Calculated properties

Cu₃AsSe₂S₂ (C2) by HSE06 => calculated lowest direct bandgap 0.37 eV, calculated band gap including spin-orbit coupling 0.23 eV, calculated spin-orbit-corrected direct band-gap energy 0.36 eV
α-Mg₃Bi₂ (P3̄m1) by HSE06 => calculated lowest direct bandgap 0.37 eV, calculated band gap including spin-orbit coupling 0.00 eV [experiment: Mg3Bi2 (amorphous): optical gap 0.42 eV (film, annealed at 200 K, 40.4 at.% Bi, optical absorption)]
Hg₂Ge₂AsP₃ (C2) by HSE06+D3 => calculated lowest direct bandgap 0.79 eV, density 6.70 g cm⁻³, ΔE vs. competing phases 15 meV/atom
RaSrAs₆ (Cm) by HSE06 => calculated lowest direct bandgap 0.08 eV, calculated band gap including spin-orbit coupling 0.07 eV, calculated spin-orbit-corrected direct band-gap energy 0.07 eV
Fe2HfSi (Fm-3m) by HSE06 => calculated lowest direct bandgap 2.05 eV
ZnPuO₄ (Pnc2) by HSE06 => calculated lowest direct bandgap 2.29 eV
NOClF4 (I4cm) by HSE06 => calculated lowest direct bandgap 3.92 eV
MgAlBO4 (Pnma) by r2SCAN => calculated lowest direct bandgap 7.33 eV